First-principles data

Ca$_4$ReN$_5$ (No. 79) / r2SCAN shifted to the HSE06 gap / calculated onset above band gap: 0.09 eV / onset of direct absorption at 10 per μm: 2.71 eV / direct absorption at 589 nm: 0.00 per μm / efficiency of an ideal solar cell 0.5 μm thick by direct absorption: 10.6 %
RhTeAt (C2/m) / r2SCAN+rVV10 shifted to the HSE06 gap / calculated onset above band gap: 0.37 eV / onset of direct absorption at 10 per μm: 1.30 eV / direct absorption at 589 nm: 49 per μm / efficiency of an ideal solar cell 0.5 μm thick by direct absorption: 10.3 %
TlCuPuSe$_3$ (No. 63) / r2SCAN+rVV10 shifted to the HSE06 gap / calculated onset above band gap: 0.72 eV / onset of direct absorption at 10 per μm: 1.45 eV / direct absorption at 589 nm: 32 per μm / efficiency of an ideal solar cell 0.5 μm thick by direct absorption: 10.0 %
BaLa$_2$In$_2$Se$_7$ (No. 55) / r2SCAN+rVV10 shifted to the HSE06 gap / calculated onset above band gap: 0.36 eV / onset of direct absorption at 10 per μm: 2.88 eV / direct absorption at 589 nm: 2.7 per μm / efficiency of an ideal solar cell 0.5 μm thick by direct absorption: 22.7 %
Rb$_3$NaTe$_2$ (No. 72) / r2SCAN+rVV10 shifted to the HSE06 gap / calculated onset above band gap: 0.10 eV / onset of direct absorption at 10 per μm: 3.63 eV / direct absorption at 589 nm: 0.00 per μm / efficiency of an ideal solar cell 0.5 μm thick by direct absorption: 7.4 %
ThAgPO (No. 129) / r2SCAN shifted to the HSE06 gap / calculated onset above band gap: 0.32 eV / onset of direct absorption at 10 per μm: 2.33 eV / direct absorption at 589 nm: 4.5 per μm / efficiency of an ideal solar cell 0.5 μm thick by direct absorption: 8.5 %
BaYAgTe$_3$ (No. 12) / r2SCAN+rVV10 shifted to the HSE06 gap / calculated onset above band gap: 0.63 eV / onset of direct absorption at 10 per μm: 2.66 eV / direct absorption at 589 nm: 2.3 per μm / efficiency of an ideal solar cell 0.5 μm thick by direct absorption: 17.9 %
patronite vanadium tetrasulfide (No. 15) / r2SCAN+rVV10 shifted to the HSE06 gap / calculated onset above band gap: 0.27 eV / onset of direct absorption at 10 per μm: 3.40 eV / direct absorption at 589 nm: 0.00 per μm / efficiency of an ideal solar cell 0.5 μm thick by direct absorption: 7.3 %